Fm-3m Al(100) on Fm-3m GdSb(100) / r2SCAN+rVV10 / work of separation: 1.18 J/m² / shortest distance across: 2.94 Å / contact potential: 0.206 eV
hexagonal MoP(0001)/hexagonal ZnO(0001)A / r2SCAN+rVV10 (remark: this method failed a lab check: work of separation) / work of separation: 3.37 J/m²
orthorhombic MoO3(100)/orthorhombic Al2TiO5(010) / r2SCAN+rVV10 / work of separation: 0.253 J/m² / shortest distance across: 2.65 Å / interface dipole: 0.0138 eV
Fm-3m ErSb(100) on Pnma MoO3(100) / r2SCAN+rVV10 (remark: this method failed a lab check: work of separation) / work of separation: 0.958 J/m²